Ba2MnZrO6 [Fm-3m], at 600 K | r²SCAN+U | median heat-carrier MFP: 31 nm | median group velocity v_g of the heat carriers: 3.3 km/s | median lifetime of heat-carrying phonons: 7.0 ps
K3Fe2Se4 [Pnma, #62], at T = 300 K | r²SCAN+rVV10 | median heat-carrier MFP: 13 nm | median group velocity v_g of the heat carriers: 1.7 km/s | median lifetime of heat-carrying phonons: 6.3 ps
YGaIrO6 [P-31c, #163], at T = 300 K | DFT (r2SCAN) | median heat-carrier MFP: 41 nm | median group velocity v_g of the heat carriers: 2.8 km/s | median lifetime of heat-carrying phonons: 13 ps
Rb3SbS3 [P213], at 300 K | r²SCAN+rVV10 | median heat-carrier MFP: 13 nm | median group velocity v_g of the heat carriers: 1.4 km/s | median lifetime of heat-carrying phonons: 6.6 ps